DFT results

CrVO4-type InPO4 in Cmcm, oxygen-site vacancy, site (0, 0.25, 0.06), multiplicity 8, Wyckoff letter f; HSE06 (remark: further charges may be stable); ε(2+/+) − Ev 1.60 eV; Ec − ε(2+/+) 2.86 eV; ε(+/0) − Ev 1.72 eV; Ec − ε(+/0) 2.74 eV
orthorhombic Cs(NH3)NH2 in Pnma, oxygen atom occupying a nitrogen lattice site, 4c lattice site at (0.49, 0.25, 0.74) in reduced coordinates; DD-RSH-CAM; ε(+/-) − Ev 4.79 eV; Ec − ε(+/-) 1.20 eV
Ba3ZnPtO6 in R-3c, Pt vacancy; r²SCAN with HSE06 band edges (remark: further charges may be stable); ε(2+/0) − Ev 0.29 eV; Ec − ε(2+/0) 4.02 eV; ε(0/3-) − Ev 0.77 eV; Ec − ε(0/3-) 3.54 eV; ε(3-/4-) − Ev 1.60 eV; Ec − ε(3-/4-) 2.71 eV
Mg2HgZnS4 in I-42m, N on S's site; DD-RSH-CAM; ε(3+/2+) − Ev 0.11 eV; Ec − ε(3+/2+) 3.41 eV; ε(2+/+) − Ev 0.91 eV; Ec − ε(2+/+) 2.61 eV; ε(+/-) − Ev 1.53 eV; Ec − ε(+/-) 1.99 eV